Calculated properties

Zr$_{3}$Fe$_{2}$Ge$_{3}$ (space group Cmcm, no. 63); DFT-r2SCAN; D$_{calc}$: 7.40 g cm⁻³; formation energy with respect to competing phases: 50 meV per atom; cohesive energy E$_{c}$: 5.38 eV/atom; Fermi-level density of states: 0.35 per eV per atom
Rb$_{6}$Po$_{2}$S (space group P-3m1, no. 164); DFT-r2SCAN; D$_{calc}$: 3.57 g cm⁻³; formation energy with respect to competing phases: 18 meV per atom; cohesive energy E$_{c}$: 2.41 eV/atom
double perovskite Ba2YBiO6 (space group Fm-3m); DFT-r2SCAN; D$_{calc}$: 6.97 g cm⁻³; formation energy with respect to competing phases: 7 meV per atom; cohesive energy E$_{c}$: 5.42 eV/atom
Er$_{2}$Mg$_{3}$Sb$_{4}$ (space group P-3m1, no. 164); DFT-r2SCAN; D$_{calc}$: 5.72 g cm⁻³; formation energy with respect to competing phases: 56 meV per atom